- hexagonal Al₂Mg (#194): r2SCAN ω_log 21.1 meV, λL (clean limit, r2SCAN) 34 nm, r2SCAN superconducting coherence length in the clean limit 3151 nm, λep⟨(ħω)²⟩ with the r²SCAN functional 265 meV²
- PrIr3B2 (P6/mmm): PBEsol ω_log 10.8 meV, clean-limit London penetration depth 60 nm, ξ0 (clean limit) 117 nm, spread of SC gap Δ(k) over the FS 137 %, product λ⟨ω²⟩ of EPC constant and mean square phonon frequency 304 meV²